Simulation summary

Indium substituting for zinc in zinc oxide (ZnO) in No. 216 was studied in DFT-HSE06 (remark: further charges may be stable), where its charge-state transition level (0/+) referenced to the VBM equals 2.37 eV and its charge-state transition level (0/+) under the CBM equals 0.03 eV. Experimentally, ZnO (P63mc) has a defect level below the conduction band of 63 meV (for In, donor, dilute limit) and a defect level below the conduction band of 63 meV (for In, donor).

Within DFT-HSE06, hydrogen substituting for selenium in 2H-tungsten diselenide is found to have a charge-state transition level (0/+) referenced to the VBM of 0.41 eV, a charge-state transition level (0/+) under the CBM of 1.11 eV, a charge-state transition level (-/0) referenced to the VBM of 1.08 eV and a charge-state transition level (-/0) under the CBM of 0.44 eV.

Within r²SCAN+rVV10 with HSE06 band edges, selenium substituting for phosphorus in In4AsP3 in No. 38 (site 4d at 0 0.25 0.62) is found to have a charge-state transition level (0/+) referenced to the VBM of 1.09 eV and a charge-state transition level (0/+) under the CBM of 0.01 eV.

Interstitial H in chalcopyrite CdSnP2 in I-42d was studied in r²SCAN+rVV10 with HSE06 band edges (remark: further charges may be stable), where its charge-state transition level (-/+) referenced to the VBM equals 1.14 eV and its charge-state transition level (-/+) under the CBM equals 0.06 eV.

Silicon substituting for arsenic in barium hexafluoroarsenate (Ba(AsF6)2) in No. 1 (site 1a at 0.9 0.67 0.74) was studied in DFT-HSE06 (remark: further charges may be stable), where its charge-state transition level (-/0) referenced to the VBM equals 2.61 eV and its charge-state transition level (-/0) under the CBM equals 5.44 eV.

An oxygen interstitial in BaBi2O4 (barium bismuth oxide) in No. 12 was studied in r²SCAN+rVV10 with HSE06 band edges (remark: further charges may be stable), where its charge-state transition level (-/0) referenced to the VBM equals 1.93 eV, its charge-state transition level (-/0) under the CBM equals 1.79 eV, its charge-state transition level (2-/-) referenced to the VBM equals 2.04 eV and its charge-state transition level (2-/-) under the CBM equals 1.68 eV.

Within DFT-HSE06, carbon substituting for oxygen in Tm6UO12 (thulium uranium oxide) in No. 148 (site 18f at 0.03 0.2 0.89) (remark: 4f levels left out) is found to have a charge-state transition level (3+/4+) referenced to the VBM of 2.04 eV, a charge-state transition level (3+/4+) under the CBM of 1.68 eV, a charge-state transition level (+/3+) referenced to the VBM of 2.65 eV and a charge-state transition level (+/3+) under the CBM of 1.07 eV.

Within DFT-HSE06, a titanium vacancy in SrMg3TiN4 (strontium magnesium titanium nitride) in No. 88 is found to have a charge-state transition level (3-/2-) referenced to the VBM of 2.01 eV, a charge-state transition level (3-/2-) under the CBM of 1.58 eV, a charge-state transition level (4-/3-) referenced to the VBM of 2.30 eV and a charge-state transition level (4-/3-) under the CBM of 1.30 eV.

Within DFT-HSE06, fluorine substituting for sulfur in beta-germanium disulfide in No. 14 (site 4e at 0.22 0.04 0.38) (remark: further charges may be stable) is found to have a charge-state transition level (-/+) referenced to the VBM of 2.06 eV and a charge-state transition level (-/+) under the CBM of 1.41 eV.

Within DFT-HSE06, P on N's site next to interstitial Ga in wurtzite GaN in P63mc is found to have a charge-state transition level (+/3+) referenced to the VBM of 1.97 eV and a charge-state transition level (+/3+) under the CBM of 1.22 eV.

Within DFT-HSE06, iron substituting for gallium in beta-gallium oxide (site 4i at 0.34 0 0.19) is found to have a charge-state transition level (+/2+) referenced to the VBM of 0.16 eV, a charge-state transition level (+/2+) under the CBM of 4.04 eV, a charge-state transition level (0/+) referenced to the VBM of 0.49 eV, a charge-state transition level (0/+) under the CBM of 3.72 eV, a charge-state transition level (-/0) referenced to the VBM of 3.66 eV and a charge-state transition level (-/0) under the CBM of 0.55 eV. Measurements on Ga2O3 (β, C2/m) find a defect level below the conduction band of 0.8 eV (single crystal, for Fe, acceptor, Fe on Ga site, E2 electron trap, approximate).

Within DD-RSH-CAM, a silicon interstitial in SrSi7N10 in No. 7 is found to have a charge-state transition level (0/+) referenced to the VBM of 4.33 eV, a charge-state transition level (0/+) under the CBM of 2.00 eV, a charge-state transition level (2-/0) referenced to the VBM of 5.10 eV, a charge-state transition level (2-/0) under the CBM of 1.23 eV, a charge-state transition level (4-/2-) referenced to the VBM of 5.62 eV and a charge-state transition level (4-/2-) under the CBM of 0.71 eV.

Interstitial As in InAsSe3 in Cmc21 was studied in r²SCAN+rVV10 with HSE06 band edges (remark: further charges may be stable), where its charge-state transition level (+/3+) referenced to the VBM equals 0.49 eV, its charge-state transition level (+/3+) under the CBM equals 0.73 eV, its charge-state transition level (-/+) referenced to the VBM equals 0.86 eV and its charge-state transition level (-/+) under the CBM equals 0.36 eV.

Within DFT-HSE06, a vacancy of Al next to a vacancy of N in wurtzite AlN in P63mc is found to have a charge-state transition level (-/0) referenced to the VBM of 2.39 eV, a charge-state transition level (-/0) under the CBM of 3.21 eV, a charge-state transition level (2-/-) referenced to the VBM of 2.54 eV and a charge-state transition level (2-/-) under the CBM of 3.06 eV.

Within DFT-r2SCAN, N on O's site next to a vacancy of Al in α-Al2O3 in R-3c (remark: N_O–v_Al(-4) may not be converged; N_O–v_Al can rearrange into a lower defect) is found to have a charge-state transition level (4-/3-) referenced to the VBM of 3.62 eV.

Within DFT-HSE06, Rh on In's site in ZnInGaO4 in R3m is found to have a charge-state transition level (+/2+) referenced to the VBM of 0.04 eV, a charge-state transition level (+/2+) under the CBM of 2.99 eV, a charge-state transition level (0/+) referenced to the VBM of 1.03 eV and a charge-state transition level (0/+) under the CBM of 2.00 eV.

A tin vacancy in K3PaSn2S6 (potassium protactinium tin sulfide) in No. 12 was studied in DFT-HSE06, where its charge-state transition level (2-/0) referenced to the VBM equals 0.40 eV and its charge-state transition level (2-/0) under the CBM equals 1.66 eV.

Interstitial H in Ca4NiO6 in R-3c was studied in r²SCAN with HSE06 band edges, where its charge-state transition level (0/+) referenced to the VBM equals 1.76 eV and its charge-state transition level (0/+) under the CBM equals 1.28 eV.

A palladium vacancy in palladium thiophosphate (Pd3P2S8) in No. 164 was studied in DFT-HSE06, where its charge-state transition level (2-/-) referenced to the VBM equals 1.64 eV and its charge-state transition level (2-/-) under the CBM equals 0.96 eV.

Within DFT-HSE06, aluminum substituting for zinc in CdZn4Se5 (cadmium zinc selenide) in No. 119 (site 4e at 0 0 0.39) is found to have a charge-state transition level (0/+) referenced to the VBM of 2.09 eV and a charge-state transition level (0/+) under the CBM of 0.02 eV.

Within r²SCAN with HSE06 band edges, a boron vacancy in icosahedral boron arsenide (B6As) (site 18h at 0.1 0.9 0.38) (remark: further charges may be stable) is found to have a charge-state transition level (+/2+) referenced to the VBM of 0.22 eV, a charge-state transition level (+/2+) under the CBM of 3.18 eV, a charge-state transition level (0/+) referenced to the VBM of 1.33 eV, a charge-state transition level (0/+) under the CBM of 2.07 eV, a charge-state transition level (-/0) referenced to the VBM of 2.05 eV and a charge-state transition level (-/0) under the CBM of 1.35 eV.

Within DFT-HSE06, a rhodium vacancy in NaRhZrO4 (sodium rhodium zirconium oxide) in No. 74 is found to have a charge-state transition level (3-/2-) referenced to the VBM of 1.27 eV and a charge-state transition level (3-/2-) under the CBM of 1.81 eV.

Within DFT-HSE06, Si on B's site in AgBS2 in R3c is found to have a charge-state transition level (-/+) referenced to the VBM of 1.11 eV and a charge-state transition level (-/+) under the CBM of 1.92 eV.

Si on Sb's site in Mg2InSbN4 in Pmn21 was studied in DFT-HSE06, where its charge-state transition level (-/0) referenced to the VBM equals 0.82 eV and its charge-state transition level (-/0) under the CBM equals 1.43 eV.

As on Se's site in AuAlSe2 in Ibam was studied in DFT-HSE06, where its charge-state transition level (-/0) referenced to the VBM equals 0.07 eV and its charge-state transition level (-/0) under the CBM equals 1.97 eV.

Within DD-RSH-CAM, magnesium substituting for indium in In2Ti2O7 (indium titanium oxide) in No. 12 is found to have a charge-state transition level (-/0) referenced to the VBM of 2.01 eV and a charge-state transition level (-/0) under the CBM of 4.14 eV.

A vanadium vacancy in yttrium orthovanadate (YVO4) in No. 141 was studied in DFT-HSE06 (remark: further charges may be stable), where its charge-state transition level (+/2+) referenced to the VBM equals 1.54 eV, its charge-state transition level (+/2+) under the CBM equals 3.04 eV, its charge-state transition level (-/+) referenced to the VBM equals 3.15 eV, its charge-state transition level (-/+) under the CBM equals 1.42 eV, its charge-state transition level (3-/-) referenced to the VBM equals 3.94 eV and its charge-state transition level (3-/-) under the CBM equals 0.63 eV.

An oxygen vacancy in potassium orthostannate (K4SnO4) in No. 2 (site 2i at 0.03 0.8 0.88) was studied in DFT-HSE06 (remark: further charges may be stable), where its charge-state transition level (0/2+) referenced to the VBM equals 2.31 eV and its charge-state transition level (0/2+) under the CBM equals 1.70 eV.

A gallium interstitial in monoclinic gallium(III) sulfide was studied in DD-RSH-CAM, where its charge-state transition level (+/3+) referenced to the VBM equals 1.85 eV, its charge-state transition level (+/3+) under the CBM equals 1.67 eV, its charge-state transition level (0/+) referenced to the VBM equals 2.79 eV, its charge-state transition level (0/+) under the CBM equals 0.73 eV, its charge-state transition level (-/0) referenced to the VBM equals 2.79 eV and its charge-state transition level (-/0) under the CBM equals 0.73 eV.

Within r²SCAN with HSE06 band edges, zinc on the tungsten site in Zn2WO4 (zinc tungsten oxide) in No. 15 (remark: further charges may be stable) is found to have a charge-state transition level (2-/0) referenced to the VBM of 1.21 eV and a charge-state transition level (2-/0) under the CBM of 0.66 eV.

Within DFT-HSE06, fluorine substituting for tellurium in Cu2Al2Te3S in No. 5 (site 2a at 0 0.73 0) is found to have a charge-state transition level (-/+) referenced to the VBM of 1.19 eV and a charge-state transition level (-/+) under the CBM of 0.87 eV.

Within DFT-HSE06, chlorine substituting for oxygen in β-lithium phosphate in No. 31 (site 4b at 0.21 0.69 0.4) (remark: further charges may be stable) is found to have a charge-state transition level (-/+) referenced to the VBM of 5.35 eV and a charge-state transition level (-/+) under the CBM of 2.66 eV.